[r²SCAN] MnAg3Au4 (space group I4/mmm): Mn-site μ_spin magnitude (incl. SOC) = 4.32 μ_B, net spin moment with SOC = 4.48 μB per formula unit
[Boltzmann equation in the hybrid HSE06] Si5C2N4 (space group P63cm), temperature: 300, grain: 20: average lattice thermal conductivity at 300 K from the Boltzmann transport equation (HSE06) = 183.38 W/m·K, κL along the lowest-κ direction at 300 K (HSE06, BTE) = 174.00 W/m·K, κL anisotropy (max/min) at 300 K from the HSE06 phonon BTE = 1.16, phonon ⟨Γ/ω⟩ at 300 K (HSE06, BTE) = 0.17 %, relative coherence contribution to the lattice thermal conductivity at 300 K (BTE, HSE06) = 0.16 %, average lattice thermal conductivity at 300 K for a grain size of 20 nm (HSE06) = 15.9 W/m·K
[HSE] Fr2TeBr4Cl2 (space group I4/mmm): computed min. direct gap = 3.02 eV, computed band gap with SOC = 2.56 eV, computed Eg^dir (with SOC) = 2.90 eV
[r²SCAN] Al5AsSb4 (space group I-4), at 1.5 GPa: average volume per atom = 27.4 Å³/atom
[HSE] InAlO3 (space group R3c): computed energy gap = 4.14 eV
[HSE] MgVO3 (space group Cmcm) (remark: without scattering by spins): a-axis lattice thermal conductivity at 600 K (BTE, HSE06) = 6.84 W/m·K, b-axis lattice thermal conductivity at 600 K (HSE06, phonon BTE) = 5.48 W/m·K, κL along c at 600 K (HSE06, phonon BTE) = 7.42 W/m·K, mean lattice contribution to the thermal conductivity at 600 K with all elements monoisotopic (Boltzmann equation, HSE06) = 6.60 W/m·K, κph at 600 K along the most thermally conductive direction, from the BTE at the HSE06 level = 7.42 W/m·K
[HLE17] PbGe4SeTe4 (space group I4/mmm): computed min. direct gap = 0.868 eV
[mBEEF] D024 TiPt3, (10-10)-plane biaxial strain: +1%: computed energy gap = 0.00 eV
[r²SCAN] (1 1 0) PtTl2 surface (space group I4/mcm): specific surface energy = 0.36 J/m²
[r²SCAN] SrMg2Sn2O7 (space group I4/mmm): ∂Eg/∂p = 65.0 meV/GPa, computed band gap volume deformation potential = -10.1 eV, computed volume deformation potential of the minimum direct band gap = -10.7 eV, bulk modulus B = 156 GPa
[vdW-DF3-opt2] SnGe3 (space group R3m), (0001)-plane biaxial strain: +1%: computed energy gap = 0.00 eV
[GGA-PBEsol] ScTa4C4 (space group I4/m): 300 K nanowire resistivity for a square cross section 8 nm on a side = 15.0 micro-ohm cm